Computed values

## Y4Ga3Au in Cm
DFT-r2SCAN results
volume of the conventional unit cell (16 atoms): 383.8 Å³

## La2PdZnO6 in R-3
DFT-HSE06 results
volume of the conventional unit cell (hexagonal axes): 369.9 Å³
number of formula units Z: 3
volume per atom: 12.33 Å³

## In2Al5Sb7 in R3m
DFT-PBEsol results
volume of the conventional unit cell (hexagonal axes): 1288 Å³
number of formula units Z: 3

## Be8HfZr3 in Fmmm
r2SCAN+SOC results
volume of the conventional unit cell: 647.5 Å³
number of formula units Z: 4
volume per atom: 13.49 Å³

## Sr3InP3 in Pnma
r2SCAN+rVV10 results
volume of the conventional unit cell (28 atoms): 766.4 Å³

## CSi3 in P3m1
revTPSS results
volume of the conventional unit cell: 57.90 Å³
number of formula units Z: 1
volume per atom: 14.48 Å³

## WCo3 in Pmmn
DFT-r2SCAN results
volume of the conventional unit cell: 91.36 Å³
number of atoms in the cell: 8

## WTa3N4 in P2/m
PET-OMat-S (machine-learned potential) results
volume of the conventional unit cell (8 atoms): 85.80 Å³

## Cs8CaMg3(SeO4)8·24H2O in P-1
DFT-r2SCAN results
volume of the conventional unit cell: 1560 Å³
number of atoms in the cell: 124

## Ba2SrCaP2O in Cmme
MS-PBEl results
volume of the conventional unit cell: 777.7 Å³
number of formula units Z: 4
volume per atom: 27.77 Å³

## PdAu3S4 in Cmmm
DFT-r2SCAN results
volume of the conventional unit cell (16 atoms): 339.8 Å³

## Sc4GeO8 in C2/m
DFT (LDA) results
volume of the conventional unit cell: 297.0 Å³
number of formula units Z: 2